Computed values

Formula, Space group, Method, Remark, Magnetic moment [μB/atom], measured
HfFeAl, Amm2, r²SCAN, -, 0.0, -
CoY6S4, Cmcm, r²SCAN, -, 0.1, -
Co35NbY12B24, Cmmm, r²SCAN, the magnetic order is undecided, 0.0, -
CuYI, P-3m1, r2SCAN+rVV10, -, 0.0, -
InAlTeO6, P-31c, r2SCAN+rVV10, -, 0.0, -
NbZrO4F, P2221, r2SCAN+rVV10, -, 0.0, -
MnZnF6, R-3, r²SCAN, -, 0.4, "saturation moment per atom = 0.359 μB (LiSbF6 type, 4.2 K, magnetization vs 1/H)"
SrBaO2, P4/mmm, HSE06, -, 0.0, -